According to r²SCAN+U, Rb₂CrO₃ in C2/c, #15 has a unit cell volume of 408.0 Å³ and a number of atoms in the cell of 24.
At the r2SCAN level, Li₃CeSe₃ in R3̄, #148 shows a unit cell volume (hexagonal axes, 42 atoms) of 995.4 Å³.
At the r2SCAN level, TiMoAgCu₂ in I4mm, #107 shows a unit cell volume (Z = 2) of 144.3 Å³.
At the r2SCAN level, Cd₂Os(CN)₆ in P3̄1m, #162 shows a unit cell volume (Z = 1) of 232.1 Å³ and a volume per atom of 15.47 Å³.